Calculated properties

## Fd-3m TiW(111) [bcc (111)] on P63/mmc Ru(0001)
r2SCAN+rVV10 results
ideal work of separation: 5.23 J/m2
minimum distance across the interface d_min: 2.49 Å
work function of TiW minus that of Ru: -0.659 eV

## CrVO4-type InVO₄(112) covered by orthorhombic HfSi₂(021)
r2SCAN+rVV10 results
remark: this method failed a lab check: work of separation
ideal work of separation: 1.39 J/m2

## γ-Sr₂GeSe₄(100) covered by face-centered cubic Pb(110)
r2SCAN+rVV10 results
remark: this method failed a lab check: work of separation
ideal work of separation: 0.407 J/m2

## rock salt-type TiN(001) covered by Ag(001)
r2SCAN+rVV10 results
ideal work of separation: 1.31 J/m2
work of adhesion (capped at twice the metal surface energy): 1.31 J/m2
contact angle θ: 89.1 degrees
interfacial spacing d: 2.65 Å

## cubic HfO₂(111) covered by tetragonal CuAlS₂(101), lattice match 2
r2SCAN+rVV10 results
ideal work of separation: 1.09 J/m2
minimum distance across the interface d_min: 1.73 Å
dipole-induced potential shift at the interface: 1.67 eV

## monoclinic La₂SiO₅(101̄) covered by trigonal Er₂O₂Se(011̄1)
r2SCAN+rVV10 results
ideal work of separation: 0.99 J/m2
minimum distance across the interface d_min: 2.19 Å
dipole-induced potential shift at the interface: 0.43 eV

## hexagonal ZnO(101̄0) covered by tetragonal CdGeAs₂(100)
r2SCAN+rVV10 results
ideal work of separation: 1.08 J/m2
minimum distance across the interface d_min: 1.77 Å
dipole-induced potential shift at the interface: -0.450 eV

## P63/mcm Ti5Si3(10-10) on F-43m BeSe(110)
r2SCAN+rVV10 results
remark: this method failed a lab check: work of separation
ideal work of separation: 1.89 J/m2

## tetragonal Hf₃Ge₂(100) covered by cubic Nb₃Ge(100)
r2SCAN+rVV10 results
ideal work of separation: 4.10 J/m2
minimum distance across the interface d_min: 2.58 Å
work function of Nb₃Ge minus that of Hf₃Ge₂: 0.261 eV

## fcc Cu(100) covered by tetragonal FePt(001)
r2SCAN+rVV10 results
ideal work of separation: 3.72 J/m2
minimum distance across the interface d_min: 2.39 Å
work function of FePt minus that of Cu: -0.22 eV

## Pm-3m TiRu(100) on Ibam SiSe2(010)
r2SCAN+rVV10 results
remark: this method failed a lab check: work of separation
ideal work of separation: 2.48 J/m2

## face-centered cubic Pd(111) covered by monoclinic Pt₃Si(111̄)
r2SCAN+rVV10 results
ideal work of separation: 3.83 J/m2
minimum distance across the interface d_min: 2.41 Å
work function of Pt₃Si minus that of Pd: 0.10 eV

## monoclinic LaNbO₄(010) covered by fcc Cu(111)
r2SCAN+rVV10 results
remark: this method failed a lab check: work of separation
ideal work of separation: 0.848 J/m2

## P42/mnm MgF2(110) on Fm-3m PbS(110), fit 3
r2SCAN+rVV10 results
ideal work of separation: 0.326 J/m2
minimum distance across the interface d_min: 2.62 Å
dipole-induced potential shift at the interface: 0.565 eV

## P63/mmc Ti2InN(0001) on Fd-3m ZrMo2(111)
r2SCAN+rVV10 results
ideal work of separation: 5.69 J/m2
minimum distance across the interface d_min: 2.77 Å
work function of Ti₂InN minus that of ZrMo₂: 0.16 eV

## F-43m BeS(110) on R-3c Al2O3(01-12)
r2SCAN+rVV10 results
ideal work of separation: 1.32 J/m2
minimum distance across the interface d_min: 1.64 Å
dipole-induced potential shift at the interface: 1.86 eV